Simulation summary

1. ScZn2Ge (P4/mmm): r²SCAN unit cell volume 65.27 Å³, number of atoms in the cell 4
2. W3In intermetallic (Pm-3n, No. 223): LDA unit cell volume 128.5 Å³, number of atoms in the cell 8
3. ordered Sr2SnSi0.5Ge1.5 (Cm, No. 8): r²SCAN unit cell volume (20 atoms) 559.4 Å³
4. CsSrCl3 (Pnma): PBE unit cell volume (20 atoms) 723.0 Å³
5. F3LiMoNa2O3 (R3, No. 146): r²SCAN unit cell volume (hexagonal axes, Z = 3) 364.2 Å³
6. AlCOSc (R-3m, No. 166): optB86b-vdW unit cell volume (hexagonal axes) 279.1 Å³, number of atoms in the cell 24
7. MgZn3S4 (magnesium zinc sulfide) (P3m1, No. 156): PBEsol unit cell volume 160.1 Å³, number of formula units Z 1, volume per atom 20.01 Å³
8. low-pressure BMg3N3: r2SCAN+rVV10 unit cell volume (Z = 2) 172.2 Å³
9. MgGaF5 (C2/c): r2SCAN0 unit cell volume (Z = 4) 326.2 Å³, volume per atom 11.65 Å³
10. Ba3GeTe5 (I4/mcm, No. 140): r2SCAN+rVV10 unit cell volume 1328 Å³, number of atoms in the cell 36, volume per atom 36.89 Å³
11. Ni4Ag3In3 intermetallic (P2/m, No. 10): PBE unit cell volume (Z = 1) 173.5 Å³
12. Sc3Pd2Ga3Si (P-62m): r²SCAN unit cell volume 155.9 Å³, number of formula units Z 1, volume per atom 17.32 Å³
13. TlCu2NbS4 (thallium copper niobium sulfide) (Ama2, No. 40): PBEsol unit cell volume 708.3 Å³, number of atoms in the cell 32
14. Mg3Be8SnTe12 (magnesium beryllium tin telluride) (P1, No. 1): HSEsol unit cell volume 610.6 Å³, number of formula units Z 1
15. BrCl3Sb4Sn8 (R-3m, No. 166): MACE-MPA-0 (machine-learned potential) unit cell volume (hexagonal axes) 1488 Å³, number of formula units Z 3
16. TiMoN2 (titanium molybdenum nitride) (Imm2, No. 44): PBE unit cell volume 79.08 Å³, number of formula units Z 2, volume per atom 9.886 Å³
17. ScTlSe2 (scandium thallium selenide) (P6_3/mmc, No. 194): r²SCAN unit cell volume 209.2 Å³, number of atoms in the cell 8
18. Ti2V4Pd3 intermetallic (Fmm2, No. 42): PBEsol unit cell volume (36 atoms) 513.7 Å³
19. BaSrPdAg intermetallic (F-43m, No. 216): MS2 unit cell volume (16 atoms) 466.9 Å³
20. MoCu5 intermetallic (P2/m, No. 10): MACE-MPA-0 (machine-learned potential) unit cell volume 76.09 Å³, number of formula units Z 1
21. B4P3Sb (P-43m, No. 215): GFN1-xTB (tight binding) unit cell volume 104.5 Å³, number of formula units Z 1
22. Ga2SeS (P-3m1): r2SCAN+D4 unit cell volume (8 atoms) 185.0 Å³
23. FK2Nb3O8Sn (Cm, No. 8): r²SCAN unit cell volume (Z = 2) 399.6 Å³, volume per atom 13.32 Å³
24. WMo2N3 (tungsten molybdenum nitride) (C2/m, No. 12): r²SCAN unit cell volume 787.7 Å³, number of formula units Z 12
25. LaYO3 (lanthanum yttrium oxide) (P3m1, No. 156): PBEsol unit cell volume (Z = 1) 73.01 Å³
26. KZn(HPO4)(H2PO4)·H2O (P-1, No. 2): r2SCAN+rVV10 unit cell volume 390.6 Å³, number of formula units Z 2, volume per atom 10.85 Å³
27. AgO2PY2 (P6_3/mmc, No. 194): r²SCAN unit cell volume (Z = 2) 201.1 Å³
28. CaCd3Se2Te2 (P3m1, No. 156): PBEsol unit cell volume 263.0 Å³, number of formula units Z 1
29. CdHgO2 (cadmium mercury oxide) (P4/mmm, No. 123): LDA unit cell volume 52.46 Å³, number of formula units Z 1, volume per atom 13.12 Å³
30. Ni2HfSnO6 (nickel hafnium tin oxide) (R3, No. 146): PBE unit cell volume (hexagonal axes, 30 atoms) 344.5 Å³
31. HgCoO2 (mercury cobalt oxide) (P2/m, No. 10): r2SCAN+U unit cell volume (8 atoms) 113.9 Å³
32. P2SeY3 (Immm, No. 71): HSE06 unit cell volume (Z = 2) 275.6 Å³, volume per atom 22.96 Å³